Simulation summary

[DFT (r2SCAN)] Ba4Pt (Pm-3m): min. optical phonon freq. at Γ (imag. as negative) = 41.74 cm^-1, total EPC strength λ = 0.192, electron mean free path at 300 K = 11.00 nm
[DFT (r2SCAN)] LaHfNbIr2 (I-4m2): ε_2 at 0.5 eV excluding the intraband (Drude) term = 37, ε_2 at 0.75 eV excluding the intraband (Drude) term = 31, ε_2 at 1 eV excluding the intraband (Drude) term = 25, ε_2 at 1.25 eV excluding the intraband (Drude) term = 23, ε_2 at 1.5 eV excluding the intraband (Drude) term = 21, ε_2 at 2 eV excluding the intraband (Drude) term = 23
[HSEsol] monoclinic LaAl3SiC4 (Cm, no. 8): computed direct gap E_g^dir = 1.26 eV, D_calc = 4.50 g/cm³, decomposition energy (negative if stable) = 50 meV per atom
[DFT (r2SCAN)] Rh2CuB (Cmcm): λ = 0.25, share of the total EPC constant due to the three lowest-frequency phonon branches = 29 %, T_c = 0.00 K, T_c^aniso = 0.00 K, electronic heat capacity coefficient renormalised by electron-phonon coupling = 7.8 mJ/(K² mol of formula units), spin-summed Fermi-level DOS = 0.67 per eV per atom